DFT results

| Crystal | Space group | Case | Functional | Remark | Result |
|---|---|---|---|---|---|
| Ca3InP3 | Pnma | substitutional La on the Ca site, 4c site (0.07, 0.25, 0.1) | r2SCAN with HSE06 band edges | - | E(0/+) - E_VBM 1.66 eV; E_CBM - E(0/+) 0.02 eV |
| Sr4AlNbO8 | P21/c | substitutional Ti on the Nb site | r2SCAN with HSE06 band edges | - | E(-/+) - E_VBM 1.10 eV; E_CBM - E(-/+) 3.50 eV |
| coesite (SiO2) | C2/c | S on O's site, site 8f at 0.21 0.46 0.98 | HSE06 hybrid DFT | - | E(+/2+) - E_VBM 0.60 eV; E_CBM - E(+/2+) 7.11 eV; E(0/+) - E_VBM 1.56 eV; E_CBM - E(0/+) 6.15 eV |
| InSbSe | Pm | Sb vacancy, 1a position with (x, y, z) = (0.2, 0, 0.39) | HSE06 hybrid DFT | - | E(0/+) - E_VBM 0.05 eV; E_CBM - E(0/+) 1.31 eV; E(-/0) - E_VBM 0.68 eV; E_CBM - E(-/0) 0.67 eV |
| CaB4O7 | Pmn21 | interstitial Ca | r2SCAN with HSE06 band edges | further charges may be stable | E(+/2+) - E_VBM 5.96 eV; E_CBM - E(+/2+) 2.63 eV; E(0/+) - E_VBM 7.23 eV; E_CBM - E(0/+) 1.36 eV |
| ZnAs2 | P43212 | S on As's site, site 8b at 0.0 0.98 0.87 | HSE06 hybrid DFT | - | E(0/+) - E_VBM 1.23 eV; E_CBM - E(0/+) 0.50 eV; E(-/0) - E_VBM 1.51 eV; E_CBM - E(-/0) 0.22 eV |
| alumotantite (AlTaO4) | - | interstitial H | DD-RSH-CAM | further charges may be stable | E(0/+) - E_VBM 5.43 eV; E_CBM - E(0/+) 0.74 eV; E(-/0) - E_VBM 6.17 eV; E_CBM - E(-/0) 0.00 eV |
| ordered Sc0.25Ga0.75N | Cm | substitutional Si on the Ga site, 2a position with (x, y, z) = (0.5, 0, 0.49) | r2SCAN with HSE06 band edges | further charges may be stable | E(0/+) - E_VBM 3.36 eV; E_CBM - E(0/+) 0.02 eV |
| ordered Ga0.875Al0.125P | F-43m | interstitial H | HSE06 hybrid DFT | - | E(-/+) - E_VBM 1.24 eV; E_CBM - E(-/+) 1.03 eV |
| T-YTaO4 | I41/a | Ta vacancy | HSE06 hybrid DFT | - | E(-/0) - E_VBM 2.25 eV; E_CBM - E(-/0) 3.80 eV; E(2-/-) - E_VBM 2.35 eV; E_CBM - E(2-/-) 3.70 eV |
| BaZnP2O7 | P-1 | interstitial H | DD-RSH-CAM | - | E(-/+) - E_VBM 6.23 eV; E_CBM - E(-/+) 2.74 eV |
| BaCuSF | P4/nmm | S vacancy | HSE06 hybrid DFT | further charges may be stable | E(0/2+) - E_VBM 0.76 eV; E_CBM - E(0/2+) 2.00 eV |
| BaZn3V2O8(OH)2 | R-3m | Zn vacancy | HSE06 hybrid DFT | By its imaginary polar vibration the perfect crystal would distort at 0 K, and these numbers are for the undistorted form | E(+/2+) - E_VBM 0.40 eV; E_CBM - E(+/2+) 4.26 eV |
| Bi2MgO4 | C2/m | Bi self-interstitial | HSE06 hybrid DFT | - | E(-/3+) - E_VBM 2.55 eV; E_CBM - E(-/3+) 0.68 eV |
| CsSb(PO4)2 | P-3 | Cs vacancy | HSE06 hybrid DFT | further charges may be stable | E(-/0) - E_VBM 0.81 eV; E_CBM - E(-/0) 4.42 eV |
| Bi6ZnO7(PO4)2 | C2 | O vacancy, 4c site (0.03, 0.23, 0.16) | r2SCAN with HSE06 band edges | further charges may be stable | E(0/2+) - E_VBM 2.83 eV; E_CBM - E(0/2+) 1.23 eV |
| RbYS2 | R-3m | S self-interstitial | r2SCAN+rVV10 with HSE06 band edges | - | E(+/2+) - E_VBM 0.45 eV; E_CBM - E(+/2+) 2.82 eV; E(0/+) - E_VBM 0.48 eV; E_CBM - E(0/+) 2.79 eV; E(2-/0) - E_VBM 3.09 eV; E_CBM - E(2-/0) 0.18 eV |
| ordered Ga0.75Al0.25N | Pm | substitutional Co on the Ga site, Wyck. 1b, frac. coords. 0.0 0.5 0.5 | HSE06 hybrid DFT | - | E(0/+) - E_VBM 0.26 eV; E_CBM - E(0/+) 3.46 eV; E(-/0) - E_VBM 1.66 eV; E_CBM - E(-/0) 2.06 eV |
| B-type Sc2O3 | - | Sc self-interstitial | r2SCAN with HSE06 band edges | - | E(2+/3+) - E_VBM 3.80 eV; E_CBM - E(2+/3+) 1.43 eV; E(+/2+) - E_VBM 4.20 eV; E_CBM - E(+/2+) 1.03 eV; E(0/+) - E_VBM 5.18 eV |
| FeSi-type RuSi | - | substitutional In on the Si site | r2SCAN with HSE06 band edges | - | E(-/0) - E_VBM 0.01 eV; E_CBM - E(-/0) 0.73 eV |
| PtIn6Ge2O9 | Fm-3m | In on the Pt site | DD-RSH-CAM | - | E(-/0) - E_VBM 2.09 eV; E_CBM - E(-/0) 0.75 eV |
| ordered ZnTe0.5S0.5 | Cm | substitutional F on the Te site, 2a position with (x, y, z) = (0.43, 0, 0.79) | HSE06 hybrid DFT | - | E(-/+) - E_VBM 1.52 eV; E_CBM - E(-/+) 0.58 eV |
| Al2SiTe | I-42d | Si vacancy | HSE06 hybrid DFT | further charges may be stable | E(0/2+) - E_VBM 0.31 eV; E_CBM - E(0/2+) 1.27 eV; E(2-/0) - E_VBM 1.21 eV; E_CBM - E(2-/0) 0.37 eV |
| K4B10O15(OH)4 | C2/c | O vacancy, site 8f at 0.02 0.21 0.63 | HSE06 hybrid DFT | further charges may be stable | E(0/2+) - E_VBM 3.91 eV; E_CBM - E(0/2+) 3.10 eV |